{"formula": "Fd-3m C(100)/P4_2/nmc ZrO2(001) stack", "xc": "r2SCAN+rVV10 with HSE06 band edges", "VBO (film − the substrate) [eV]": 3.77, "CBO (film − the substrate) [eV]": 3.38}
{"formula": "P4/mmm K2PdCl4(111) on Pmc21 ScAlN2(010) [wurtzite (10-10)]", "xc": "r2SCAN+rVV10 with HSE06 band edges", "VBO (film − the substrate) [eV]": -1.86, "CBO (film − the substrate) [eV]": -3.03}
{"formula": "I-42d AgInS2(101)/I-42d MgGeP2(101) stack", "xc": "HSE", "remark": "this method missed its lab check", "VBO (film − the substrate) [eV]": 0.04, "CBO (film − the substrate) [eV]": -0.58}
{"formula": "R-3m RbLaO2(10-14)/P-4m2 AlGaAs2(112) [zincblende (110)] stack", "xc": "r2SCAN+rVV10 with HSE06 band edges", "VBO (film − the substrate) [eV]": -2.51, "CBO (film − the substrate) [eV]": 0.49}
{"formula": "Pnma Sb2S3(100)/Pbcm TlF(100) stack", "xc": "r2SCAN+rVV10 with HSE06 band edges", "VBO (film − the substrate) [eV]": 0.34, "CBO (film − the substrate) [eV]": -1.37}
{"formula": "Cmcm Sr3Sn2O7(100) on F-43m InP(110), fit 2", "xc": "r2SCAN+rVV10 with HSE06 band edges", "VBO (film − the substrate) [eV]": -1.63, "CBO (film − the substrate) [eV]": 1.12}
{"formula": "R-3m NaTlO2(10-14)/Fd-3m Si(111) stack", "xc": "r2SCAN+rVV10 with HSE06 band edges", "VBO (film − the substrate) [eV]": -1.88, "CBO (film − the substrate) [eV]": -1.17}
{"formula": "R3m InSe(0001)/P2_1/c LaVO4(010) stack", "xc": "r2SCAN+rVV10 with HSE06 band edges", "VBO (film − the substrate) [eV]": 2.56, "CBO (film − the substrate) [eV]": -1.43}
{"formula": "Pm-3m BaSnO3(110)/P4_2/mnm SnO2(100) stack", "xc": "r2SCAN+rVV10 with HSE06 band edges", "VBO (film − the substrate) [eV]": 0.162, "CBO (film − the substrate) [eV]": -0.106}
{"formula": "R-3 CaSnO3(10-14)/F-43m BP(110) stack", "xc": "r2SCAN+rVV10 with HSE06 band edges", "VBO (film − the substrate) [eV]": -3.28, "CBO (film − the substrate) [eV]": -0.426}
{"formula": "P-1 Te3SeO8(001)/Pmn2_1 Cu2CdSiS4(010) stack", "xc": "r2SCAN+rVV10 with HSE06 band edges", "VBO (film − the substrate) [eV]": -1.68, "CBO (film − the substrate) [eV]": -0.12}
{"formula": "F-43m BeSe(100)/P6_3mc CdSe(11-20) stack", "xc": "r2SCAN+rVV10 with HSE06 band edges", "VBO (film − the substrate) [eV]": -0.0568, "CBO (film − the substrate) [eV]": 1.82}
{"formula": "Fd-3m C(110) on F-43m GaSb(110)", "xc": "r2SCAN+rVV10 with HSE06 band edges", "VBO (film − the substrate) [eV]": -0.26, "CBO (film − the substrate) [eV]": 4.43}
{"formula": "P-3m1 Cs2PtC2(10-10) on P21/c La2Si2O7(011)", "xc": "r2SCAN+rVV10 with HSE06 band edges", "VBO (film − the substrate) [eV]": 2.75, "CBO (film − the substrate) [eV]": -2.68}
{"formula": "P-3m1 La2O3(01-11)/P6_3mc MgTe(10-10) stack", "xc": "r2SCAN+rVV10 with HSE06 band edges", "VBO (film − the substrate) [eV]": -1.39, "CBO (film − the substrate) [eV]": 0.770}
{"formula": "I-42d CuInS2(110) on F-43m CuBr(110)", "xc": "r2SCAN+rVV10", "remark": "not checked against measurements", "VBO (film − the substrate) [eV]": -0.36, "CBO (film − the substrate) [eV]": -0.87}